Calculated properties

Crystal  Case  Method  ρλ figure of merit for basal-plane transport [10⁻¹⁶ Ω m²]  Bulk resistivity × MFP, c direction [10⁻¹⁶ Ω m²]
hexagonal close-packed yttrium  under 1.5 GPa  PBEsol  13.18  5.839